Computed values

[r2SCAN+rVV10] glassy Ge50As14Te26Se10 (remark: a learned potential made the glass): constant-volume specific heat (harmonic approximation, 100 K) = 0.204 kJ/(kg K), constant-volume specific heat (harmonic approximation, 150 K) = 0.240 kJ/(kg K), constant-volume specific heat (harmonic approximation, 200 K) = 0.257 kJ/(kg K), constant-volume specific heat (harmonic approximation, 250 K) = 0.266 kJ/(kg K), constant-volume specific heat (harmonic approximation, 300 K) = 0.271 kJ/(kg K), constant-volume specific heat (harmonic approximation, 400 K) = 0.277 kJ/(kg K)
[r2SCAN] amorphous Ni50Ta30B20 (remark: a learned potential made the glass): constant-volume specific heat (harmonic approximation, 500 K) = 0.275 kJ/(kg K), constant-volume specific heat (harmonic approximation, 600 K) = 0.279 kJ/(kg K)
[r2SCAN+rVV10] glassy Sb33Ge32Te35 (remark: a learned potential made the glass): constant-volume specific heat (harmonic approximation, 500 K) = 0.228 kJ/(kg K), constant-volume specific heat (harmonic approximation, 600 K) = 0.229 kJ/(kg K)
[r2SCAN+rVV10] glassy 10HfO2-90TeO2 (mol%) (remark: a learned potential made the glass): constant-volume specific heat (harmonic approximation, 100 K) = 0.176 kJ/(kg K), constant-volume specific heat (harmonic approximation, 150 K) = 0.243 kJ/(kg K), constant-volume specific heat (harmonic approximation, 200 K) = 0.292 kJ/(kg K), constant-volume specific heat (harmonic approximation, 250 K) = 0.329 kJ/(kg K), constant-volume specific heat (harmonic approximation, 300 K) = 0.355 kJ/(kg K), constant-volume specific heat (harmonic approximation, 400 K) = 0.390 kJ/(kg K)
[r2SCAN+rVV10] amorphous Ge36Si27Te37 (remark: a learned potential made the glass): constant-volume specific heat (harmonic approximation, 500 K) = 0.299 kJ/(kg K), constant-volume specific heat (harmonic approximation, 600 K) = 0.301 kJ/(kg K)
[r2SCAN+rVV10] glassy 33.3Al2O3-53.3MgO-13.3SiO2 (mol%) (remark: a learned potential made the glass): constant-volume specific heat (harmonic approximation, 500 K) = 1.04 kJ/(kg K), constant-volume specific heat (harmonic approximation, 600 K) = 1.09 kJ/(kg K)
[r2SCAN+rVV10] glassy 55.7ZrO2-13.9La2O3-12.7Al2O3-17.7HfO2 (mol%) (remark: a learned potential made the glass): constant-volume specific heat (harmonic approximation, 500 K) = 0.479 kJ/(kg K), constant-volume specific heat (harmonic approximation, 600 K) = 0.495 kJ/(kg K)
[r2SCAN+rVV10] glassy Si30Te50S20 (remark: a learned potential made the glass): constant-volume specific heat (harmonic approximation, 500 K) = 0.304 kJ/(kg K), constant-volume specific heat (harmonic approximation, 600 K) = 0.308 kJ/(kg K)
[r2SCAN+rVV10] glassy 60Al2O3-40SrO (mol%) (remark: a learned potential made the glass): constant-volume specific heat (harmonic approximation, 100 K) = 0.236 kJ/(kg K), constant-volume specific heat (harmonic approximation, 150 K) = 0.366 kJ/(kg K), constant-volume specific heat (harmonic approximation, 200 K) = 0.475 kJ/(kg K), constant-volume specific heat (harmonic approximation, 250 K) = 0.564 kJ/(kg K), constant-volume specific heat (harmonic approximation, 300 K) = 0.633 kJ/(kg K), constant-volume specific heat (harmonic approximation, 400 K) = 0.729 kJ/(kg K)
[r2SCAN+rVV10] glassy 89HfO2-4.7Ta2O5-6.3SiO2 (mol%) (remark: a learned potential made the glass): constant-volume specific heat (harmonic approximation, 500 K) = 0.331 kJ/(kg K), constant-volume specific heat (harmonic approximation, 600 K) = 0.343 kJ/(kg K)
[r2SCAN+rVV10] glassy 43.7Al2O3-41.3SiO2-15.1B2O3 (mol%) (remark: a learned potential made the glass): constant-volume specific heat (harmonic approximation, 100 K) = 0.254 kJ/(kg K), constant-volume specific heat (harmonic approximation, 150 K) = 0.420 kJ/(kg K), constant-volume specific heat (harmonic approximation, 200 K) = 0.564 kJ/(kg K), constant-volume specific heat (harmonic approximation, 250 K) = 0.686 kJ/(kg K), constant-volume specific heat (harmonic approximation, 300 K) = 0.786 kJ/(kg K), constant-volume specific heat (harmonic approximation, 400 K) = 0.934 kJ/(kg K)
[r2SCAN+rVV10] amorphous C55H35Si10 at 2.283 g/cm³ (remark: a learned potential made the glass; the glass is under strong stress): constant-volume specific heat (harmonic approximation, 100 K) = 0.188 kJ/(kg K), constant-volume specific heat (harmonic approximation, 150 K) = 0.360 kJ/(kg K), constant-volume specific heat (harmonic approximation, 200 K) = 0.536 kJ/(kg K), constant-volume specific heat (harmonic approximation, 250 K) = 0.709 kJ/(kg K), constant-volume specific heat (harmonic approximation, 300 K) = 0.876 kJ/(kg K), constant-volume specific heat (harmonic approximation, 400 K) = 1.17 kJ/(kg K)
[r2SCAN+rVV10] glassy 75SiO2-16.9Al2O3-8.1B2O3 (mol%) (remark: a learned potential made the glass): constant-volume specific heat (harmonic approximation, 500 K) = 1.00 kJ/(kg K), constant-volume specific heat (harmonic approximation, 600 K) = 1.07 kJ/(kg K)
[r2SCAN+rVV10] glassy B0.6Si0.4O1.344N0.237 (remark: a learned potential made the glass): constant-volume specific heat (harmonic approximation, 500 K) = 1.10 kJ/(kg K), constant-volume specific heat (harmonic approximation, 600 K) = 1.20 kJ/(kg K)
[r2SCAN+rVV10] amorphous Hf57Al31Ti6Zr6 oxide (remark: a learned potential made the glass): constant-volume specific heat (harmonic approximation, 500 K) = 0.420 kJ/(kg K), constant-volume specific heat (harmonic approximation, 600 K) = 0.436 kJ/(kg K)
[r2SCAN+rVV10] amorphous In38Zn36Ga26 oxide (remark: a learned potential made the glass): constant-volume specific heat (harmonic approximation, 500 K) = 0.493 kJ/(kg K), constant-volume specific heat (harmonic approximation, 600 K) = 0.508 kJ/(kg K)